Simulation summary

According to r2SCAN meta-GGA, TlCu₃S₂ (space group C2/m) has a total spin moment per formula unit of 0.00 μB.
At the DFT (PBEsol) level, Au₂Ga₂Te (space group I4/mmm) shows a net moment of 0.00 μB/formula unit.
According to r2SCAN meta-GGA, AgAlGeSe₄ (space group I4̄) has a net moment of 0.00 μB/formula unit.
According to r2SCAN meta-GGA, NaCl-type SrS has a total moment μ_tot of 0.00 μB per formula unit.
At the r2SCAN meta-GGA level, CaBeC (space group P6₃/mmc) shows a magnetic moment per formula unit of 0.00 μB.
According to r2SCAN meta-GGA, RhIr₃B (space group R3m) has a magnetic moment of 0.00 μB per formula unit.
According to r2SCAN meta-GGA, Nb2VS4 (space group P21/m) has a total moment μ_tot of 0.00 μB per formula unit.
According to r2SCAN meta-GGA, SnAs₃ (space group R3̄m) has a magnetic moment of 0.00 μB per formula unit.
At the r²SCAN+rVV10 level, Ag₃RuCl₆ (space group R3) shows a total spin moment of 0.00 μB per formula unit.
According to r2SCAN meta-GGA, CaY₂In (space group P4/mmm) has a magnetic moment of 0.00 μB per formula unit.
According to r²SCAN+U+rVV10, KAgCrCl6 (space group C2) has a magnetic moment per formula unit of 0.00 μB.
At the r2SCAN meta-GGA level, delafossite-type CuTaN₂ shows a net magnetic moment of 0.00 μB per formula unit.
At the DFT (PBE) level, Co₂FeAl (space group P4/mmm) shows a total spin moment of 5.09 μB per formula unit.
At the r2SCAN meta-GGA level, CsCl-type CaPd (space group Pm3̄m) shows a total spin moment of 0.00 μB per formula unit.
According to r2SCAN meta-GGA, CaMg(CO₃)₂ (space group R3̄c) has a magnetic moment per formula unit of 0.00 μB.
According to revTPSS, YTiBr6 (space group Fm-3m) (remark: another spin order may be lower) has a magnetic moment of 1.00 μB/formula unit.
According to DFT (PBE), Eu₂SnSb₂H₂ (space group P4̄m2) has a magnetic moment of 13.61 μB per formula unit.
At the r²SCAN+U level, PbMnO₃ (space group P6₃mc) shows a total magnetic moment of 0.00 μB/formula unit.
At the DFT (PBEsol) level, Rh₇Ni₂ (space group P3̄1m) (remark: other calculations of this phase find no net moment) shows a total moment μ_tot of 0.75 μB per formula unit.
At the r²SCAN+rVV10 level, Pd₂CrSe₆ (space group C2/m) shows a magnetic moment of 2.77 μB per formula unit.
At the HSE06+D3 level, AlB₂N₃ (space group P6̄2m) shows a magnetic moment per formula unit of 0.00 μB.
At the r2SCAN meta-GGA level, SrFe2ZrO6 (space group P4/mmm) (remark: another spin order may be lower) shows a magnetic moment per formula unit of 5.90 μB.
According to DFT (PBE), CsTiCuBi2 (space group I-4m2) has a net magnetic moment of 0.00 μB per formula unit.
According to r²SCAN+U, Tl₇Ni₂F₁₁ (space group I4/mmm) has a total spin moment of 0.00 μB/formula unit.